{"compound": "InAlO3", "space_group": "P63/mmc, No. 194", "method": "DFT-r2SCAN", "lattice vibrational entropy at 50 K [J/(mol K)]": 3.5, "lattice vibrational entropy at 100 K [J/(mol K)]": 15.0, "lattice vibrational entropy at 200 K [J/(mol K)]": 46.5, "lattice vibrational entropy at 298 K [J/(mol K)]": 77.5, "lattice vibrational entropy at 600 K [J/(mol K)]": 150.0, "lattice vibrational entropy at 1000 K [J/(mol K)]": 210.0}
{"compound": "NiSi2", "space_group": "Fm-3m", "experiment": "linear thermal expansion coefficient 12.06 10⁻⁶/K, standard entropy 65.3 J/(mol K) (298 K)", "method": "DFT-r2SCAN", "direction-averaged CLTE at 300 K [ppm/K]": 9.895, "macroscopic Grüneisen parameter at 300 K": 1.732, "Cp(300 K) [J/(mol K)]": 65.28, "entropy at 298.15 K [J/(mol K)]": 62.67}
{"compound": "Cr6Rh5Ir", "space_group": "Immm, No. 71", "method": "DFT-r2SCAN", "atomization energy per atom [eV atom⁻¹]": 4.77, "density of states at the Fermi energy [per eV per atom]": 1.05, "band value of the electronic specific heat coefficient [mJ/(mol K²)]": 29.8, "mass density [g/cm3]": 10.36, "heat of formation with spin-orbit effects included [eV atom⁻¹]": -0.164}
{"compound": "Sm4Mg3Co2", "space_group": "P2/m, No. 10", "method": "DFT-r2SCAN", "density of states at the Fermi energy [per eV per atom]": 0.76, "band value of the electronic specific heat coefficient [mJ/(mol K²)]": 16.02, "mass density [g/cm3]": 5.81, "total mag. moment w/o 4f contribution [μB per formula unit]": 0.00}
{"compound": "Zr3PtAl3", "space_group": "Cmcm, No. 63", "method": "DFT-r2SCAN", "E_above_hull [meV/atom]": 91, "atomization energy per atom [eV atom⁻¹]": 5.50, "density of states at the Fermi energy [per eV per atom]": 0.54, "band value of the electronic specific heat coefficient [mJ/(mol K²)]": 8.96, "mass density [g/cm3]": 6.93, "heat of formation with spin-orbit effects included [eV atom⁻¹]": -0.711}
{"compound": "Ti4ZnGa3", "space_group": "Fmmm, No. 69", "method": "DFT-r2SCAN", "E_above_hull [meV/atom]": 12, "atomization energy per atom [eV atom⁻¹]": 4.06, "density of states at the Fermi energy [per eV per atom]": 0.67, "band value of the electronic specific heat coefficient [mJ/(mol K²)]": 12.72, "mass density [g/cm3]": 6.30}
{"compound": "molybdenum borocarbide", "space_group": "Cmcm, No. 63", "experiment": "Sommerfeld coefficient 8.48 mJ/(mol K²) (complex orthorhombic, nominal composition)", "method": "r²SCAN with the coupling to phonons", "Sommerfeld constant γ from r2SCAN [mJ/(mol K²)]": 6.65}
{"compound": "HfFe6Sn6", "space_group": "P6/mmm, No. 191", "method": "PBEsol+DMFT", "remark": "not the ground state", "electronic heat capacity coefficient [mJ/(mol K²)]": 334.4}